DFT results

| Crystal | Space group | System | Theory | Remark | Formation energy ΔE_f with the Fermi level at the center of the bandgap [eV] |
|---|---|---|---|---|---|
| Al2GaN3 | Cm, #8 | Mg_Al defect, site 2a at 0.39 0 0.28, in the growth that favours it most | r²SCAN with HSE06 band edges | further charges may be stable | 0.54 |
| ordered In$_{0.5}$Al$_{0.5}$P | No. 122 | terbium on the indium site, at the chemical potential limit most favorable to the defect | r²SCAN with HSE06 band edges | - | 1.70 |
| Ga4HgSb4Te | R3m, #160 | V_Te defect, in the growth that favours it most | r²SCAN+rVV10 with HSE06 band edges | - | 0.98 |
| normal spinel magnesium orthotitanate | Fd-3m, #227 | Cl_O defect, in the growth that favours it most | r²SCAN with HSE06 band edges | further charges may be stable | 0.99 |
| P2S6Sr2 | P21/c, #14 | Br_S defect, site 4e at 0.36 0.5 0.26, in the growth that favours it most | r²SCAN with HSE06 band edges | - | 1.54 |
| monoclinic yttrium oxide | C2/m, #12 | H_i defect, in the growth that favours it most | r²SCAN with HSE06 band edges | - | 1.14 |
| InScTe3 | Cmc21, #36 | Mg_Sc defect, in the growth that favours it most | r²SCAN+rVV10 with HSE06 band edges | - | 0.05 |
| Cu2CdSnSe2S2 | C2 | F on S's site, in the growth that favours it most | r²SCAN with HSE06 band edges | - | 0.99 |
| Al2SiO5 | Pnnm | Si vacancy, in the growth that favours it most | r²SCAN with HSE06 band edges | further charges may be stable | 6.58 |
| Ca2O8Se3 | P-1, #2 | H_i defect, in the growth that favours it most | r²SCAN with HSE06 band edges | - | 0.64 |
| Li2W2O7 | P-1 | Mg on Li's site, site 2i at 0.14 0.5 0.77, in the growth that favours it most | r²SCAN with HSE06 band edges | further charges may be stable | -0.30 |
| AgAuCl4 | C2/c | Li on Ag's site, in equilibrium with the phases into which the crystal would decompose | r²SCAN+rVV10 with HSE06 band edges | - | 0.09 |
| CaSb2Zn2 | P-3m1, #164 | H_i defect, in the growth that favours it most | r²SCAN+rVV10 with HSE06 band edges | further charges may be stable | 1.45 |
| SrAl2O4 | P63 | interstitial H, in the growth that favours it most | r²SCAN with HSE06 band edges | - | 0.98 |
| AgMg2InS4 | I-42m | Ag on Mg's site, in the growth that favours it most | r²SCAN with HSE06 band edges | - | 0.42 |
| Cu2GeTe4Zn | I-4, #82 | V_Cu defect, site 2a at 0 0 0, in the growth that favours it most | r²SCAN+rVV10 with HSE06 band edges | - | 0.02 |
| Ba2SeS | R-3m | interstitial Ba, in the growth that favours it most | r²SCAN+rVV10 with HSE06 band edges | further charges may be stable | 1.26 |
| stannite-type CuZn$_2$InS$_4$ | - | Tb incorporated on the In sublattice, at the defect's most favorable μ limit | r²SCAN with HSE06 band edges | - | 1.06 |
| Ge4Lu6O17 | P2/c, #13 | Lu_i defect, in the growth that favours it most | r²SCAN with HSE06 band edges | further charges may be stable | 2.81 |
| ordered AgInTe1.5S0.5 | C2, #5 | Sn_In defect, in the growth that favours it most | r²SCAN+rVV10 with HSE06 band edges | - | 0.46 |
| ε-indium sulfide | - | Zn_In defect, in the growth that favours it most | r²SCAN with HSE06 band edges | - | 1.59 |
| RhSbSe | P213, #198 | P_Se defect, in the growth that favours it most | r²SCAN with HSE06 band edges | - | 0.65 |
| cubic scandium oxide | Ia-3, #206 | N_O defect, in the growth that favours it most | r²SCAN with HSE06 band edges | further charges may be stable | 1.69 |
| MoO7TeZn2 | P21, #4 | V_Te defect, in the growth that favours it most | r²SCAN with HSE06 band edges | further charges may be stable | 4.81 |
| ordered ZnSnAs0.5P1.5 | C2, #5 | P_As defect, in the growth that favours it most | r²SCAN with HSE06 band edges | - | -0.04 |
| wurtz-kesterite Ag2S4SiZn | - | Li_Zn defect, in the growth that favours it most | r²SCAN with HSE06 band edges | - | -0.35 |
| ZrGeTe4 | Cmc21 | Br on Te's site, site 4a at 0 0.22 0.42, in the growth that favours it most | r²SCAN+rVV10 with HSE06 band edges | - | 0.67 |
| Ga2Se2Te | I41md, #109 | F_Te defect, in the growth that favours it most | r²SCAN+rVV10 with HSE06 band edges | - | 1.99 |
| C3Sc4 | I-43d, #220 | Al_Sc defect, in the growth that favours it most | r²SCAN with HSE06 band edges | - | 1.02 |
| La4O8Si | Pnma, #62 | C_O defect, site 4c at 0.34 0.25 0.76, in the growth that favours it most | r²SCAN with HSE06 band edges | further charges may be stable | 3.28 |
| AsBiCa2O6 | Cmc21, #36 | Bi_Ca defect, in the growth that favours it most | r²SCAN with HSE06 band edges | further charges may be stable | 0.28 |
| LaPdBi | F-43m | Te on Bi's site, in the growth that favours it most | r²SCAN+rVV10 with HSE06 band edges | - | 0.36 |